{"formula": "trigonal Hg₅Mg₃S₅Te₃", "sg": "P3m1", "xc": "PBEsol", "unit cell volume [Å³]": 442.9, "number of atoms in the cell": 16, "volume per atom [Å³]": 27.68}
{"formula": "L10 NiPt", "sg": "P4/mmm", "xc": "LDA", "unit cell volume (Z = 1) [Å³]": 25.00}
{"formula": "trigonal C₆GeSi₅", "sg": "P31m", "xc": "GFN1-xTB (tight binding)", "unit cell volume [Å³]": 137.6, "number of atoms in the cell": 12}
{"formula": "monoclinic GaIn₃SSe₂Te", "sg": "Pm", "xc": "HSE06+D3", "unit cell volume [Å³]": 237.2, "number of formula units Z": 1}